Calculated properties

ScCrMo$_4$ in #12 was studied in DFT-r2SCAN, where its cell volume (Z = 2) equals 187.3 Å³. Within DFT-r2SCAN, SrNiCd$_2$ in #63 is found to have a unit cell volume (Z = 4) of 365.8 Å³ and a volume per atom of 22.86 Å³. Within MACE-MPA-0 (machine-learned potential), Mg2SbAsTe4Br2 in Cm is found to have a unit cell volume of 668.1 Å³ and a number of formula units Z of 2. Within DFT-PBE, SrFe$_2$Ge$_2$ in #59 is found to have a unit cell volume (Z = 2) of 184.1 Å³. Within r2SCAN+D3(BJ), NbSn$_2$PtTe$_7$Se in #6 is found to have a cell volume V (12 atoms) of 351.7 Å³. Within OFR2, Nb2SiC in P63/mmc is found to have a cell volume V of 110.2 Å³ and a number of atoms in the cell of 8. HfFeAl$_5$ in #123 was studied in MACE-MPA-0 (machine-learned potential), where its volume of the unit cell equals 110.7 Å³ and its number of atoms in the cell equals 7. Within DFT-PBEsol, KTe$_2$Se$_6$ in #166 is found to have a volume of the conventional unit cell (hexagonal axes, Z = 6) of 1798 Å³ and a volume per atom of 33.30 Å³. Within PET-MAD-S 1.6+D3(BJ) (machine-learned potential), rutile ZnF2 in P42/mnm is found to have a unit cell volume (6 atoms) of 68.61 Å³. Within AM05, Rb2SCl4 in I4/mmm is found to have a volume of the unit cell (Z = 2) of 477.8 Å³. pyrophanite (TiMnO$_3$) in #148 was studied in DFT-PBE (remark: not the ground state), where its conventional cell volume (hexagonal axes, 30 atoms) equals 330.7 Å³. Within SevenNet-0 (machine-learned potential), Ta$_2$V$_2$GeSi in #99 is found to have a conventional cell volume of 90.46 Å³ and a number of formula units Z of 1. La2CdCu in P4/mmm was studied in DFT (LDA), where its cell volume (Z = 1) equals 101.7 Å³ and its volume per atom equals 25.43 Å³. Within MS0, Ag$_2$In$_2$Se$_3$S in #6 is found to have a unit cell volume of 220.1 Å³, a number of formula units Z of 1 and a volume per atom of 27.51 Å³. boron antimonide in #216 was studied in r2SCAN+D3(BJ), where its unit-cell volume equals 143.4 Å³ and its number of formula units Z equals 4. Within DFT-PBEsol, CaScZn$_2$Ge$_2$ in #164 is found to have a unit cell volume (Z = 1) of 114.0 Å³ and a volume per atom of 19.00 Å³.